Computed values

InGeGaTe3 (P3m1), (11-20) surface, 4.2 Å film by PBEsol => mean distance to the nearest neighbour 2.758 Å, distance between the film's outermost nuclei 2.683 Å, shortest distance between two atoms 2.671 Å
V2WSi6 (C222), (001) surface, 12.7 Å film by r2SCAN => mean distance to the nearest neighbour 2.493 Å, distance between the film's outermost nuclei 10.82 Å, shortest distance between two atoms 2.446 Å
AuAg2Se2 (C2/m), on the lattice of AuAg2S2 by PBEsol => mean distance to the nearest neighbour 2.535 Å, mean distance from the Se site to its 4 nearest neighbours 2.569 Å
4H-ZnS, +1.8% shear strain between [0001] and [1-100] by HSE06 => mean distance to the nearest neighbour 2.345 Å, shortest distance from S to its first shell of neighbours 2.344 Å, longest distance from S to its first shell of neighbours 2.353 Å
CrMo4W4 (Fmmm), (1 0 0) surface, 8.8 Å film by r2SCAN => mean distance to the nearest neighbour 2.624 Å, distance between the film's outermost nuclei 6.567 Å, shortest distance between two atoms 2.548 Å
Ge3N2O3 (Cmcm), on the lattice of Ti3N2O3 by PBEsol => mean distance to the nearest neighbour 1.939 Å, mean distance from the Ge site to its 6 nearest neighbours 1.997 Å
Fe2Mn7O6 (C2/m), on the lattice of Mn7Ga2O6 by r2SCAN => mean distance to the nearest neighbour 2.037 Å, mean distance from the Fe site to its 10 nearest neighbours 2.754 Å
Ni2CuAl4 (R-3m), (11-20) surface, 4.1 Å film by r2SCAN => mean distance to the nearest neighbour 2.413 Å, distance between the film's outermost nuclei 2.240 Å, shortest distance between two atoms 2.388 Å
Al4CuCo3 (P4/mmm), +2.4% uniaxial strain along [100], other dimensions held by r2SCAN => mean distance to the nearest neighbour 2.477 Å, shortest distance from Cu to its first shell of neighbours 2.572 Å, longest distance from Cu to its first shell of neighbours 2.996 Å
Ru2SrBaO6 (Imm2), +1.5% uniaxial strain along [001], other dimensions held by r2SCAN => mean distance to the nearest neighbour 2.128 Å, shortest distance from Sr to its first shell of neighbours 2.584 Å, longest distance from Sr to its first shell of neighbours 3.157 Å
GaZnCuIr, (100) surface slab, about 10 Å thick, with Au for the outermost Cu by PBEsol => mean distance to the nearest neighbour 2.568 Å, height between the outermost atoms 8.513 Å, distance from a replaced site to the nearest atom of the rest of the film 2.575 Å
MoCs2OBr5 (I4mm), +3% biaxial strain in the (001) plane, other dimensions held by HSE06 => mean distance to the nearest neighbour 2.684 Å, shortest distance from Cs to its first shell of neighbours 3.927 Å, longest distance from Cs to its first shell of neighbours 4.078 Å
Zn6Ir3Mg2, (100) surface slab, about 9 Å thick (on the ordered crystal's own axes), with Cd for the outermost Mg by PBEsol => mean distance to the nearest neighbour 2.576 Å, height between the outermost atoms 7.842 Å, distance from a replaced site to the nearest atom of the rest of the film 2.714 Å
GeO (Imm2), two-dimensional structure, 4 layers by r2SCAN+rVV10 => mean distance to the nearest neighbour 1.933 Å, height between the outermost atoms 21.78 Å, mean spacing of the layers 6.488 Å
Cu3PtCo3 (R3m), (11-20) surface, 6.4 Å film by r2SCAN => mean distance to the nearest neighbour 2.418 Å, distance between the film's outermost nuclei 5.484 Å, shortest distance between two atoms 2.274 Å
Si (Ia-3), -2.4% biaxial strain in the (001) plane by r2SCAN (remark: doubtful: the k-mesh, or the interpolation on it, may be too coarse) => mean distance to the nearest neighbour 2.311 Å, shortest distance from Si to its first shell of neighbours 2.311 Å, longest distance from Si to its first shell of neighbours 2.374 Å
SnRaLiNaSe4 (I-4), -2.4% biaxial strain in the (001) plane, other dimensions held by HSE06 => mean distance to the nearest neighbour 2.664 Å, shortest distance from Ra to its first shell of neighbours 3.374 Å, longest distance from Ra to its first shell of neighbours 3.533 Å
Si2CGe (Fmm2), (1 1 0) surface, 8.1 Å film by r2SCAN => mean distance to the nearest neighbour 1.887 Å, distance between the film's outermost nuclei 7.298 Å, shortest distance between two atoms 1.766 Å
GaAg2PdY4 (R-3m), (10-10) surface, 5.8 Å film by r2SCAN => mean distance to the nearest neighbour 2.877 Å, distance between the film's outermost nuclei 4.274 Å, shortest distance between two atoms 2.760 Å
Ru2YGe2 (I4/mmm), (1 0 0) surface, 4.2 Å film by r2SCAN => mean distance to the nearest neighbour 2.539 Å, distance between the film's outermost nuclei 2.971 Å, shortest distance between two atoms 2.501 Å
NbScGe (P4/nmm), (0 0 1) surface, 14.8 Å film by r2SCAN => mean distance to the nearest neighbour 2.793 Å, distance between the film's outermost nuclei 12.38 Å, shortest distance between two atoms 2.774 Å
Au3YO6 (P-1), on the lattice of ScAu3O6 by r2SCAN => mean distance to the nearest neighbour 1.989 Å, mean distance from the Y site to its 6 nearest neighbours 2.225 Å
Ca4Se3 (R-3m), +1.5% biaxial strain in the (11-20) plane, other dimensions held by r2SCAN => mean distance to the nearest neighbour 2.977 Å, shortest distance from Se to its first shell of neighbours 2.974 Å, longest distance from Se to its first shell of neighbours 3.002 Å
V4SiSe8 (F-43m), (0 0 1) surface, 14.9 Å film by PBEsol => mean distance to the nearest neighbour 2.363 Å, distance between the film's outermost nuclei 12.77 Å, shortest distance between two atoms 2.330 Å